{"compound": "orthorhombic LiBC2O4F2", "space_group": "Cmcm", "method": "r²SCAN", "modulus of the boron nuclear quadrupole coupling e²Qq/h [MHz]": 0.475, "highest nuclear quadrupole resonance frequency of boron [MHz]": 0.238, "main component V_zz of the EFG tensor at C [×10²¹ V/m²]": 3.49, "EFG asymmetry (C)": 0.67, "main component V_zz of the EFG tensor at F [×10²¹ V/m²]": 15.7, "EFG asymmetry (F)": 0.01}
{"compound": "ScNiIrGa", "space_group": "I-4m2", "method": "r²SCAN", "modulus of the nickel nuclear quadrupole coupling e²Qq/h [MHz]": 5.44, "highest nuclear quadrupole resonance frequency of nickel [MHz]": 2.72, "main component V_zz of the EFG tensor at Ga [×10²¹ V/m²]": 0.57, "EFG asymmetry (Ga)": 0.00, "modulus of the gallium nuclear quadrupole coupling e²Qq/h [MHz]": 2.37, "highest nuclear quadrupole resonance frequency of gallium [MHz]": 1.19}
{"compound": "tetragonal Sr2Eu2SnF10", "space_group": "I4/mmm", "method": "r²SCAN", "modulus of the europium nuclear quadrupole coupling e²Qq/h [MHz]": 2.08, "highest nuclear quadrupole resonance frequency of europium [MHz]": 0.623, "main component V_zz of the EFG tensor at Sn [×10²¹ V/m²]": -3.72, "EFG asymmetry (Sn)": 0.00}
{"compound": "monoclinic Cu2Sb2S5", "space_group": "C2/m", "method": "r2SCAN+rVV10", "modulus of the antimony nuclear quadrupole coupling e²Qq/h [MHz]": 266, "highest nuclear quadrupole resonance frequency of antimony [MHz]": 79.9}
{"compound": "orthorhombic Rb5AsSe4Cl2", "space_group": "Amm2", "method": "r2SCAN+rVV10", "modulus of the chlorine nuclear quadrupole coupling e²Qq/h [MHz]": 2.92, "highest nuclear quadrupole resonance frequency of chlorine [MHz]": 1.54}
{"compound": "hexagonal Mg6ZnAl", "space_group": "P-6m2", "method": "r²SCAN", "modulus of the aluminum nuclear quadrupole coupling e²Qq/h [MHz]": 0.676, "highest nuclear quadrupole resonance frequency of aluminum [MHz]": 0.203}
{"compound": "orthorhombic SrLa2O4", "space_group": "Cmcm", "method": "r²SCAN", "modulus of the lanthanum nuclear quadrupole coupling e²Qq/h [MHz]": 68.8, "highest nuclear quadrupole resonance frequency of lanthanum [MHz]": 13.9}
{"compound": "tetragonal NaZnVO4", "space_group": "I-4", "method": "r²SCAN", "modulus of the zinc nuclear quadrupole coupling e²Qq/h [MHz]": 5.95, "highest nuclear quadrupole resonance frequency of zinc [MHz]": 1.79, "main component V_zz of the EFG tensor at V [×10²¹ V/m²]": -0.97, "EFG asymmetry (V)": 0.00, "modulus of the vanadium nuclear quadrupole coupling e²Qq/h [MHz]": 1.21, "highest nuclear quadrupole resonance frequency of vanadium [MHz]": 0.260}
{"compound": "ZrTi2NiPd3As4", "space_group": "Pm", "method": "r²SCAN", "modulus of the nickel nuclear quadrupole coupling e²Qq/h [MHz]": 11.9, "highest nuclear quadrupole resonance frequency of nickel [MHz]": 5.96}
{"compound": "tetragonal Pt6InAs", "space_group": "P4/mmm", "method": "r²SCAN", "modulus of the arsenic nuclear quadrupole coupling e²Qq/h [MHz]": 2.59, "highest nuclear quadrupole resonance frequency of arsenic [MHz]": 1.29}
{"compound": "hexagonal BaGa3", "space_group": "P6_3/mmc", "method": "r²SCAN", "modulus of the gallium nuclear quadrupole coupling e²Qq/h [MHz]": 4.87, "highest nuclear quadrupole resonance frequency of gallium [MHz]": 2.74}
{"compound": "monoclinic Y2RhZn2", "space_group": "C2/c", "method": "r²SCAN", "modulus of the zinc nuclear quadrupole coupling e²Qq/h [MHz]": 12.7, "highest nuclear quadrupole resonance frequency of zinc [MHz]": 3.47}